Simulation summary

## Fe2HfF8 in I-42m
r2SCAN+U and HSE06 results
electronic part of the relative permittivity (εel): 2.48
ionic dielectric constant: 7.96
optical index n: 1.57
birefringence Δn: 0.008
reflectance in the transparent region below the gap: 0.050
optical polarizability: 10.2 Å³ per formula unit

## Rb2UO4 in I4/mmm, #139
r2SCAN results
electronic part of the relative permittivity (εel): 3.62
ionic dielectric constant: 7.63
optical index n: 1.90
birefringence Δn: 0.235
reflectance in the transparent region below the gap: 0.097
optical polarizability: 14.8 Å³ per formula unit

## (VO)2F4·3H2O in C2/c
HSE06 results
electronic part of the relative permittivity (εel): 2.50
optical index n: 1.58
birefringence Δn: 0.063
reflectance in the transparent region below the gap: 0.051
optical polarizability: 12.4 Å³ per formula unit

## BaMgBiF in P4/nmm, #129
HSE06 results
electronic part of the relative permittivity (εel): 7.23
optical index n: 2.69
birefringence Δn: 0.510
reflectance in the transparent region below the gap: 0.210
optical polarizability: 17.0 Å³ per formula unit